Formula	Space group	Functional	Remark	Result
PdAgZnGa	F$\bar{4}$3m	PET-OMat-S (machine-learned potential)	without LO-TO splitting	highest optical phonon frequency at Γ 150 cm⁻¹
NiAs-type MgTe	-	LDA	-	electron effective mass 0.26 m_e